When ZrSc$_3$Au$_4$ [I4mm] is calculated with MACE-MPA-0 (machine-learned potential), the volume of the unit cell is 323.7 Å³, the number of atoms in the cell is 16 and the volume per atom is 20.23 Å³.

When Na5WSbSe2S6 [I-4] is calculated with DFT-r2SCAN, the volume of the unit cell is 1568 Å³ and the number of formula units Z is 4.

When LuSiB [P-6m2] is calculated with DFT-PBEsol, the volume of the unit cell is 40.98 Å³ and the number of atoms in the cell is 3.

We ran DFT-HSE06 on Cu$_2$CdGeO$_4$ [C222] and found that its volume of the unit cell (16 atoms) is 257.4 Å³ and its volume per atom is 16.09 Å³.

When Pb$_5$SnSe$_6$ [P-3m1] is calculated with DFT-PBEsol, the volume of the unit cell (12 atoms) is 334.7 Å³ and the volume per atom is 27.89 Å³.

We ran r2SCAN+rVV10 on La$_3$Pd$_3$Te$_4$ [I-43d] and found that its volume of the unit cell is 1011 Å³, its number of atoms in the cell is 40 and its volume per atom is 25.28 Å³.

When Ga$_2$SeS [P6$_3$mc] is calculated with HSE06+D3, the volume of the unit cell is 178.2 Å³, the number of formula units Z is 2 and the volume per atom is 22.27 Å³.

When Sc$_5$SnTe$_5$ [C2/m] is calculated with r2SCAN+rVV10, the volume of the unit cell is 596.9 Å³ and the number of formula units Z is 2.

We ran DFT-PBE on BaBOF$_3$ [Cc] and found that its volume of the unit cell (Z = 4) is 331.4 Å³ and its volume per atom is 13.81 Å³.

When SrCaAuSb [F-43m] is calculated with N12-SX, the volume of the unit cell (Z = 4) is 455.6 Å³.

When La$_2$Pt$_3$AgSn$_4$ [P-4m2] is calculated with DFT-r2SCAN, the volume of the unit cell (Z = 1) is 230.5 Å³.

We ran r2SCAN+U on Ni$_3$FeO$_4$ [Cmmm] and found that its volume of the unit cell (Z = 2) is 150.9 Å³.

When PbZnSSe [P2/m] is calculated with DFT-r2SCAN, the volume of the unit cell (Z = 2) is 185.6 Å³ and the volume per atom is 23.20 Å³.

When PbZnS2 [Pmn21] is calculated with DFT-PBEsol, the volume of the unit cell (Z = 2) is 191.2 Å³.

When SrH$_2$ [Fm-3m] is calculated with WC, the volume of the unit cell is 192.0 Å³ and the number of atoms in the cell is 12.

We ran DFT-PBEsol on Zn2SSe [P3m1] and found that its volume of the unit cell is 249.8 Å³, its number of formula units Z is 3 and its volume per atom is 20.81 Å³.